## hexagonal NbMnGe (niobium manganese germanide) [P-62m], neutral vacancy on the germanium sublattice (V_Ge), lattice site 1a (0 0 0), μ_Ge at the Ge-rich limit
DFT-r2SCAN results
unrelaxed formation energy: 3.45 eV
change of net moment: 1.5 μB

## Y3C4 [P4/mnc], neutral Y vacancy, site 16i at 0.1 0.71 0.15, Y-rich
DFT-r2SCAN results
unrelaxed formation energy: 5.90 eV

## 1T-Ta2CS2 [P-3m1], neutral S vacancy, S-rich
r2SCAN+rVV10 results
unrelaxed formation energy: 3.00 eV
change of net moment: 0.0 μB

## monoclinic TlNbOBr4 [C2], neutral vacancy on the thallium sublattice (V_Tl), under thallium-rich conditions
r2SCAN+rVV10 results
unrelaxed formation energy: 2.73 eV

## cubic V4Co2N (vanadium cobalt nitride) [Fd-3m], neutral vacancy on the nitrogen sublattice (v_N), under nitrogen-rich conditions
DFT-r2SCAN results
unrelaxed formation energy: 3.97 eV
change of net moment: 3.4 μB

## Co2VGa [Fm-3m], neutral V vacancy, V-rich
DFT-r2SCAN results
remark: ends as Co on V's site beside a vacancy of Co
unrelaxed formation energy: 3.42 eV
change of net moment: 1 μB

## RbLaO2 [R-3m], neutral La vacancy, La-rich
DFT-r2SCAN results
unrelaxed formation energy: 13.88 eV
change of net moment: 1 μB

## orthorhombic Au2GeS3 [Cmc21], neutral vacancy on the germanium sublattice (V_Ge), under germanium-rich conditions
r2SCAN+rVV10 results
unrelaxed formation energy: 4.61 eV
change of net moment: 0.0 μB

## cubic ordered In0.25Al0.75As [P-43m], neutral vacancy on the indium sublattice (V_In), under indium-rich conditions
DFT-r2SCAN results
unrelaxed formation energy: 4.24 eV
change of net moment: 1 μB

## cubic LiEu4B3N6 [Im-3m], neutral vacancy on the europium sublattice (V_Eu), under europium-rich conditions
DFT-r2SCAN results
unrelaxed formation energy: 3.07 eV
change of net moment: -9 μB

## tetragonal CaPdBN [P4/nmm], neutral vacancy on the calcium sublattice (V_Ca), under calcium-rich conditions
DFT-r2SCAN results
unrelaxed formation energy: 4.56 eV
change of net moment: 0.0 μB

## hexagonal LiNbO2 (lithium niobium oxide) [P63/mmc], neutral vacancy on the niobium sublattice (V_Nb), under niobium-rich conditions
DFT-r2SCAN results
unrelaxed formation energy: 5.69 eV
change of net moment: 1 μB